LaPd4Al [Cmmm], Hf substituting for La, 1 in 6
functional: r²SCAN
ΔE<sub>sub</sub>: 2.0 eV

SnZnS<sub>2</sub>, In substitutional on Zn (In<sub>Zn</sub>) in a sheet, substituted fraction x = 1/8
functional: r2SCAN+D3(BJ)-ATM
ΔE<sub>sub</sub>: 1.0 eV

Ta<sub>2</sub>PdS<sub>6</sub> [C2/m], Ru substitutional on Ta (Ru<sub>Ta</sub>), substituted fraction x = 1/6
functional: r2SCAN+D3(BJ)+SOC
ΔE<sub>sub</sub>: 3.5 eV

antifluorite Mg2Ge [Fm-3m], Zr substituting for Mg, 1 in 16
functional: HSE06
remark: doubtful: it includes the strain energy of another functional's geometry
ΔE<sub>sub</sub>: 0.7 eV